Calculated properties

1. CrPO₄ (chromium phosphate) [Cmmm]: r2SCAN+U unit cell volume (12 atoms) 102.6 Å³
2. coesite (silica) [C2/c]: SevenNet-l3i5+D3(BJ) (machine-learned potential) unit cell volume 556.4 Å³, number of formula units Z 16
3. Bi2ScAlO6 [R3]: Hartree-Fock (remark: doubtful) unit cell volume (hexagonal axes, Z = 3) 399.9 Å³
4. Ga2AlBAs4 [P3m1]: PET-OMat-S (machine-learned potential) unit cell volume 170.0 Å³, number of atoms in the cell 8, volume per atom 21.24 Å³
5. α-chromium: PBEsol unit cell volume 22.25 Å³, number of atoms in the cell 2, volume per atom 11.12 Å³
6. SrMgPO4F [C2/c]: PBEsol unit cell volume 389.3 Å³, number of atoms in the cell 32
7. NiTi₃ [P6₃/mmc]: MACE-MPA-0 (machine-learned potential) unit cell volume 120.3 Å³, number of formula units Z 2
8. CuBa₂HgO₄ [P4/mmm]: PBEsol unit cell volume 142.2 Å³, number of formula units Z 1
9. Ti3PtSi4 [Pm]: MACE-MPA-0 (machine-learned potential) unit cell volume (8 atoms) 117.0 Å³, volume per atom 14.63 Å³
10. Ho₂B₃F₁₅ [C2]: HSE06 unit cell volume (Z = 2) 536.0 Å³
11. KMn4GaSe2 [P4/mmm]: r2SCAN unit cell volume 174.7 Å³, number of atoms in the cell 8
12. Ru₄CeP₁₂ [Im3̄]: r2SCANh unit cell volume (34 atoms) 519.9 Å³, volume per atom 15.29 Å³
13. Ga₂AgRhLa [P4/nmm]: PET-OMAD-S (machine-learned potential) unit cell volume (10 atoms) 194.5 Å³, volume per atom 19.45 Å³
14. Mn₂BaPSb [I4mm]: MACE-MPA-0 (machine-learned potential) unit cell volume (Z = 2) 212.6 Å³, volume per atom 21.26 Å³
15. Sb₂S₃ (antimony trisulfide) [C2/m]: PBE+D3(BJ) unit cell volume 482.7 Å³, number of formula units Z 4
16. MnCuOS [Pm]: PBEsol unit cell volume (Z = 1) 51.44 Å³